AgBi5Te2 (space group P-3m1) by r²SCAN+rVV10 → volume of the conventional unit cell 535.5 Å³, number of formula units Z 2
Th3AlH (space group Pm-3m) by DFT (r2SCAN) → volume of the conventional unit cell 120.0 Å³, number of formula units Z 1, volume per atom 24.00 Å³
magnesium gallium selenide (MgGa2Se4) (space group P-42m) by PET-OMat-S (machine-learned potential) → volume of the conventional unit cell 183.1 Å³, number of atoms in the cell 7
Rb2Ta3Cl9 (space group C2/m) by r²SCAN+rVV10 → volume of the conventional unit cell 1454 Å³, number of formula units Z 4, volume per atom 25.96 Å³
BeMg2SSe2 (space group Imm2) by DFT (r2SCAN) → volume of the conventional unit cell (Z = 2) 261.6 Å³
Cs5Au6 (space group P4/mmm) by DFT (r2SCAN) → volume of the conventional unit cell 390.9 Å³, number of atoms in the cell 11
Cs2PtSi2 (space group P-3m1) by DFT (PBEsol) → volume of the conventional unit cell (Z = 1) 214.8 Å³
MoTiSiGe3 (space group C2) by BEEF-vdW → volume of the conventional unit cell 183.8 Å³, number of atoms in the cell 12, volume per atom 15.32 Å³
ScGe2SbTe5 (space group P3m1) by DFT-LDA → volume of the conventional unit cell (Z = 1) 252.1 Å³
Y6As5 (space group C2/m) by r²SCAN+rVV10 → volume of the conventional unit cell 572.9 Å³, number of formula units Z 2
Sn2Te5 (space group C2/m) by rev-vdW-DF2 → volume of the conventional unit cell 483.7 Å³, number of atoms in the cell 14, volume per atom 34.55 Å³
In11Sn (space group P6/mmm) by DFT (r2SCAN) → volume of the conventional unit cell (12 atoms) 319.4 Å³
CsSmZnTe3 (space group Cmcm) by HSE06+D3 → volume of the conventional unit cell 826.8 Å³, number of atoms in the cell 24
Ba2FeAgO6 (space group Fm-3m) by CHGNet 0.3.0 (machine-learned potential) (remark: not the ground state) → volume of the conventional unit cell (40 atoms) 552.7 Å³, volume per atom 13.82 Å³
Ru3Bi5 (space group P21/m) by r²SCAN+rVV10 → volume of the conventional unit cell (80 atoms) 2099 Å³, volume per atom 26.24 Å³
Ti2Nb2VFe (space group C2/m) by DFT (r2SCAN) → volume of the conventional unit cell (12 atoms) 192.1 Å³, volume per atom 16.01 Å³
Zr2AlGe (space group P21/m) by DFT (r2SCAN) → volume of the conventional unit cell (Z = 2) 153.9 Å³
A15 V3Pb by DFT (r2SCAN) → volume of the conventional unit cell (8 atoms) 124.3 Å³
colquiriite-type LiCaGaF6 by DFT (r2SCAN) → volume of the conventional unit cell (Z = 2) 217.1 Å³
Mg2P3Cl (space group C2/c) by DFT (r2SCAN) → volume of the conventional unit cell 539.8 Å³, number of formula units Z 4, volume per atom 22.49 Å³
Si (space group Ia-3) by Tersoff (force field) → volume of the conventional unit cell (16 atoms) 293.4 Å³
Lu5In3 (space group P63/mcm) by rVV10 → volume of the conventional unit cell 435.8 Å³, number of formula units Z 2
Cs3RbO2 (space group P-4m2) by SCAN+rVV10 → volume of the conventional unit cell 174.4 Å³, number of atoms in the cell 6, volume per atom 29.07 Å³
Th2Zn17-type Y2Fe17N3 by DFT (r2SCAN) → volume of the conventional unit cell (hexagonal axes) 823.0 Å³, number of formula units Z 3
BaY3InSi2 (space group Pmc21) by DFT (PBEsol) → volume of the conventional unit cell (70 atoms) 1893 Å³, volume per atom 27.04 Å³
Hf2Zr3Ga3 (space group P63/mcm) by DFT (r2SCAN) → volume of the conventional unit cell (Z = 2) 321.1 Å³
Fe2CoPd (space group P4/mmm) by MACE-MPA-0 (machine-learned potential) → volume of the conventional unit cell (Z = 1) 51.66 Å³
MgSn5N4 (space group Pmm2) by r²SCAN+rVV10 → volume of the conventional unit cell 1831 Å³, number of atoms in the cell 80
Al3Zn (space group Pm-3m) by AM05 → volume of the conventional unit cell 61.50 Å³, number of formula units Z 1
PbSn6GeS8 (space group R3) by r²SCAN+rVV10 → volume of the conventional unit cell (hexagonal axes, Z = 3) 1245 Å³
BiReO4 (space group Cmcm) by DFT (r2SCAN) → volume of the conventional unit cell 318.7 Å³, number of formula units Z 4, volume per atom 13.28 Å³
BaLaZn3 (space group Cmcm) by r²SCAN+rVV10 → volume of the conventional unit cell 551.0 Å³, number of atoms in the cell 20, volume per atom 27.55 Å³